Computed values

[mBJ] Li4Sr4As3P (Pm), at 2 GPa: hole mass (harmonic mean over directions) = 0.418 m_e
[r²SCAN+rVV10] trigonal GST(0001) on a B1 potassium iodide (100) substrate: work of separation = 0.218 J/m², shortest distance across = 3.87 Å, interface dipole = 0.270 eV
[r²SCAN+rVV10] UTe2Br2 (C2/m): electron mass (along [10−1]) = 0.33 m_e, electron mass (along [101]) = 2.0 m_e, electron mass (along b) = 19 m_e
[r2SCAN meta-GGA] RhPd2 (I4/mmm): magnetisation = 0.59 T, spin polarisation at Fermi level = -56 %
[RPBE] V5Ge3 (I4/mcm): energy of formation = -0.3 eV/atom; vs measured: formation enthalpy -331.8 kJ/mol (tetragonal, 298 K)
[r2SCAN meta-GGA] Ca2LaRuO6 (P21/c): largest spin moment within a sphere = 1.62 μB, best other order less best altermagnet = -4.2 meV per magnetic atom
[r²SCAN+rVV10] SnSe2 (Fd-3m), at a temperature of 600 K: lattice thermal conductivity = 2.0 W/(m K), isotopically pure lattice thermal conductivity = 2.1 W/(m K), lattice thermal conductivity in 100 nm grains = 1.5 W/(m K), lattice thermal diffusivity = 1.3 mm²/s, isochoric heat capacity = 1.54 MJ/(m³ K), heat capacity weighted anharmonic linewidth percent of frequency = 3.4
[r²SCAN+SOC] TiIrRh (P2/m), 1:1 superlattice: density of states within about 0.4 eV of the Fermi level = 0.643 states/eV per atom
[r²SCAN+U+rVV10] Tl2CrBr4 (I4/mmm): band centre from the Fermi level (filled shells, Br 4p) = -3.85 eV
[DFT (PBEsol)] Ti4CoPd (P4/mmm): energy of formation = -0.4 eV/atom
[r²SCAN+rVV10] TlMgSbI6 (P312): energy above hull = 42 meV/atom, cohesive energy = 2.44 eV/atom, density = 4.97 g/cm³, formation energy with spin-orbit coupling = -0.664 eV/atom
[r2SCAN meta-GGA] Li2O2 (P-62m): electronic permittivity = 2.74, ionic permittivity = 5.62, refractive index = 1.66, birefringence = 0.306, reflectance below the gap = 0.061, electronic polarisability = 2.82 Å³ per formula unit
[r2SCAN meta-GGA] GdPd2Al3 (P6/mmm): elastic constant (C11) = 199 GPa, elastic constant (C12) = 69.7 GPa, elastic constant (C13) = 78.1 GPa, elastic constant (C33) = 249 GPa, elastic constant (C44) = 68.2 GPa
[r2SCAN meta-GGA] NbW2C2 (R-3m): lowest optical phonon at the zone centre (negative if imaginary) = 87.80 cm⁻¹
[HSE06 hybrid DFT] ordered K0.5Li0.5YSe2 (Cmcm): calculated least direct gap = 2.49 eV, calculated band gap with spin-orbit coupling = 2.18 eV, calculated least direct gap with spin-orbit coupling = 2.46 eV
[r2SCAN meta-GGA] Sr2CaPd3As4 (P-4m2): nearest neighbours (Pd–As) = 2.53 Å, nearest neighbours (Ca–As) = 2.83 Å, nearest neighbours (Sr–As) = 3.36 Å
[r2SCAN meta-GGA] Sr3AgAl4 (Pmmn): absorption of a small sphere in water (400 to 700 nm) = 19 μm²/μm³, absorption of a small sphere in water (700 to 1350 nm) = 5.5 μm²/μm³
[r2SCAN meta-GGA] Hf4Rh5Ir (C2/m): reflectance (450 nm) = 47 %, reflectance (550 nm) = 51 %, reflectance (633 nm) = 54 %, reflectance (650 nm) = 54 %
[r2SCAN meta-GGA] Sc2MgRuC (P4/mmm): nearest neighbours (Ru–C) = 1.96 Å, nearest neighbours (Sc–C) = 2.31 Å, nearest neighbours (Sc–Mg) = 3.03 Å
[DFT (PBEsol)] SrSn4 (I4/mmm): lowest optical phonon at the zone centre (negative if imaginary) = 27.12 cm⁻¹
[r2SCAN meta-GGA] Y6GeSi2Se3 (C2/m): mean interband ε2 from 800 to 2500 nm = 13
[r²SCAN+U and HSE06] InAlCrF6 (C2) (remark: signs depend on the cell's orientation): piezoelectric stress coefficient (e34) = 0.07 C/m², piezoelectric stress coefficient (e36) = 0.15 C/m²
[r²SCAN+rVV10] BiIn2Se4I (Pnma): energy above hull = 0.0 meV/atom, cohesive energy = 3.12 eV/atom, density = 6.19 g/cm³, formation energy with spin-orbit coupling = -0.573 eV/atom
[r2SCAN meta-GGA] Mg3Pd2Ga4 (C2/m): elastic constant (C44) = 27.8 GPa, elastic constant (C55) = 59.4 GPa, elastic constant (C66) = 35.0 GPa, elastic constant (C15) = -18.8 GPa, elastic constant (C25) = -16.6 GPa, elastic constant (C35) = -8.8 GPa
[r²SCAN+rVV10] a-Si0.63Sr0.2Mg0.17O1.63 (remark: a learned potential made the glass): density = 2.955 g/cm³, Young's modulus = 68.295 GPa, mean coordination of the cations = 4.638, mean bond length = 1.976 Å, formation energy = -3.059 eV/atom
[r²SCAN+rVV10] SnH2F4 (Cc): calculated least direct gap with spin-orbit coupling = 4.86 eV
[HSE06+D3] HfS2 (R-3m), 2D sheet, 2-layer stack: cleavage energy = 0.2 J/m2
[AM05] Ti6Ga2N (P4/mmm), Ga_{Ti} (q = 0) (14-fold site), 36-atom simulation cell: density of states within about 0.4 eV of the Fermi level = 1.048 states/eV per atom
[r²SCAN shifted to the HSE06 gap] Ga3O3(PO4) (R3m): refractive index at 589 nm (across c) = 1.75, refractive index at 589 nm (along c) = 1.76
[r2SCAN meta-GGA] Sr4V3O10 (I4/mmm): net moment = 0.2 μB/atom
[r2SCAN meta-GGA] Ho2CoIn8 (P4/mmm), (101) surface plane, top layer half a layer of In, then In and Ho: surface energy = 0.9 J/m2
[HSE06 hybrid DFT] α-quartz SiO2, As_{Si}-F_{i} pair (remark: F_i can rearrange into a lower defect): binding energy (positive if they attract) (Fermi level at mid-gap) = 1.85 eV, binding energy (positive if they attract) (between neutral defects) = 4.25 eV